r2SCAN run on Rh2SiAs in Pmc21 finished: unscreened intraband plasma energy = 3.72 eV, minimum Drude plasma frequency over polarization directions = 2.77 eV, lowest plasmon energy = 21.06 eV, solar absorptance at zero transmittance = 53 %, fraction of daylight transmitted by a 10-nm-thick film = 22 %, hyperbolic spectral bandwidth Δ(ħω) = 0.11 eV
r2SCAN run on CsCl-type GdCd in Pm-3m finished: unscreened intraband plasma energy = 4.08 eV, lowest plasmon energy = 10.14 eV, plasmonic FOM (−Re ε/Im ε) at 633 nm = 0.23, solar absorptance at zero transmittance = 44 %, fraction of daylight transmitted by a 10-nm-thick film = 32 %, mean imaginary part of the interband dielectric function from 800 to 2500 nm = 28